Simulation summary

DFT-r2SCAN gives AuSn<sub>4</sub> with 2 of 4 Au atoms replaced by Ni and 2 of 16 Sn atoms by Pb a ΔV/V on formation from the elements of -2.51 %, a formation energy of -0.0785 eV/atom and a ΔE vs. competing phases of 0.030 eV/atom. PBEsol+DMFT predicts that PdNi2Al (P4/mmm) (-1% uniaxial strain along [001]) has an electronic specific heat coefficient of 21.968 mJ/(mol K²).